Computed values

Calculations on PbTl2LiBr5 (Cmc21, orthorhombic) with r²SCAN+rVV10 yield a cell volume (Z = 4) of 1123 Å³ and a volume per atom of 31.20 Å³.

With r²SCAN+rVV10, we obtain for Pt2Bi5 (C2/c) a cell volume (28 atoms) of 755.2 Å³.